{"compound": "B2 GaNi", "space_group": "Pm-3m", "method": "r2SCAN0", "unit cell volume (2 atoms) [Å³]": 23.36}
{"compound": "La2Cr3Si4 (lanthanum chromium silicide)", "space_group": "P21/c", "method": "r²SCAN", "unit cell volume [Å³]": 365.2, "number of formula units Z": 2}
{"compound": "Fe-Pt-Pd compound Fe2PtPd", "space_group": "Pmmm", "method": "GGA-PBEsol", "unit cell volume (4 atoms) [Å³]": 53.27}
{"compound": "monoclinic InSe", "space_group": "C2/m", "method": "DFT-LDA", "unit cell volume (8 atoms) [Å³]": 197.0, "volume per atom [Å³]": 24.63}
{"compound": "VO2(B)", "space_group": "C2/m", "method": "GGA-PBE", "unit cell volume [Å³]": 275.1, "number of formula units Z": 8, "volume per atom [Å³]": 11.46}
{"compound": "Cu", "space_group": "I4/mmm", "method": "GFN1-xTB (tight binding)", "unit cell volume [Å³]": 28.25, "number of atoms in the cell": 2}
{"compound": "Mn-Fe-Pb compound MnFe2Pb3", "space_group": "Cmmm", "method": "PET-OMat-S (machine-learned potential)", "unit cell volume [Å³]": 260.5, "number of formula units Z": 2, "volume per atom [Å³]": 21.71}
{"compound": "ScRhNiLi", "space_group": "F-43m", "method": "r²SCAN", "unit cell volume [Å³]": 223.2, "number of formula units Z": 4}